First-principles data

Rb12O3Br5 (P-62m) by r2SCAN+rVV10 → unit cell volume 719.2 Å³, number of formula units Z 1